Crystal; Space group; Theory; Remark; Result
Sc4SSe5; C2/m; PBEsol; -; cell volume V (20 atoms) 454.4 Å³
GaNb4S8 (gallium niobium sulfide); F-43m; SCAN; -; "cell volume V (52 atoms) 1006 Å³; volume per atom 19.35 Å³"
Pt4Ni2Si3 (platinum nickel silicide); Amm2; PET-OMat-S (machine-learned potential); -; "cell volume V 245.1 Å³; number of atoms in the cell 18"
Tl3CdSb (thallium cadmium antimonide); P2_1/m; PBEsol; -; "cell volume V 272.3 Å³; number of atoms in the cell 10"
BiRu2O5; P21/m; r2SCAN+rVV10; -; "cell volume V 187.2 Å³; number of formula units Z 2"
Pt3Se4 (platinum selenide); R-3m; vdW-DF-cx; -; "cell volume V (hexagonal axes) 412.0 Å³; number of formula units Z 3; volume per atom 19.62 Å³"
15R-zinc monosulfide; R3m; r2SCAN+rVV10; -; "cell volume V (hexagonal axes, 30 atoms) 580.8 Å³; volume per atom 19.36 Å³"
In3Ag2Co2Sb3 (indium silver cobalt antimonide); P3m1; r2SCAN; -; "cell volume V 212.8 Å³; number of formula units Z 1"
dibismuth triselenide; C2/c; GFN1-xTB (tight binding); -; "cell volume V 489.7 Å³; number of formula units Z 4"
MgIn15Bi4 intermetallic; P4/mmm; r2SCAN+rVV10; -; "cell volume V (20 atoms) 544.2 Å³; volume per atom 27.21 Å³"
Li4Cu3Mn3Sn2O16; Cm; r2SCAN+U; -; "cell volume V 562.2 Å³; number of atoms in the cell 56; volume per atom 10.04 Å³"
trisodium bismuthide; Fm-3m; r2SCAN; -; cell volume V (16 atoms) 440.1 Å³
Ag8S (silver sulfide); F-43m; LDA; -; cell volume V (Z = 4) 673.1 Å³
PuCo3; R-3m; PET-OMat-S (machine-learned potential); -; "cell volume V (hexagonal axes, 36 atoms) 493.3 Å³; volume per atom 13.70 Å³"
PtAg; P-6m2; PBEsol; -; "cell volume V (2 atoms) 31.33 Å³; volume per atom 15.67 Å³"
Ag2CdSnS2Se2; Fmm2; HSE06; -; "cell volume V 846.4 Å³; number of atoms in the cell 32; volume per atom 26.45 Å³"
Nb4B2SnSe; Amm2; PBEsol; -; "cell volume V 246.8 Å³; number of formula units Z 2"
ZnTeO4; Pbcn; r2SCAN; -; "cell volume V 273.1 Å³; number of atoms in the cell 24"
IrGa2 intermetallic; Fm-3m; OFR2; -; cell volume V (Z = 4) 200.8 Å³
Cd8SeTe7; Fmm2; Stillinger-Weber (force field); -; "cell volume V 2121 Å³; number of formula units Z 4"
LaNiC2; Cmcm; r2SCAN; -; "cell volume V 221.8 Å³; number of atoms in the cell 16; volume per atom 13.86 Å³"
ScRuNiIn intermetallic; F-43m; r2SCAN+rVV10; -; "cell volume V 251.3 Å³; number of atoms in the cell 16"
GaSc7N8 (gallium scandium nitride); R-3m; PBEsol; -; "cell volume V (hexagonal axes) 526.3 Å³; number of formula units Z 3"
SrCu4O3 (strontium copper oxide); P-1; r2SCAN; -; "cell volume V (Z = 4) 442.6 Å³; volume per atom 13.83 Å³"
InAl3P3Sb; Pmm2; LDA; -; "cell volume V 184.5 Å³; number of formula units Z 1"
MnFeGa2F10; C2/m; PBE; -; cell volume V (28 atoms) 377.5 Å³
Mn3Si4 (manganese silicide); I4/mmm; r2SCAN-L; -; "cell volume V (14 atoms) 153.2 Å³; volume per atom 10.94 Å³"
layered perovskite Rb2NiF4; -; r2SCAN+U; -; cell volume V (Z = 2) 229.0 Å³
TaW3V4Ge4; I4mm; r2SCAN; -; "cell volume V (Z = 2) 351.5 Å³; volume per atom 14.65 Å³"
AlIn3P4 (aluminum indium phosphide); P-43m; PET-MAD-S 1.6 (machine-learned potential); -; "cell volume V 194.4 Å³; number of formula units Z 1; volume per atom 24.29 Å³"
TaCoNiAl5 intermetallic; Pmm2; EAM (force field); doubtful: it relaxed to a cell whose proportions differ from the given one's by over 8%; "cell volume V 121.7 Å³; number of atoms in the cell 8; volume per atom 15.21 Å³"
mercury(II) sulfate; Pmn2_1; MACE-MPA-0 (machine-learned potential); -; cell volume V (12 atoms) 165.6 Å³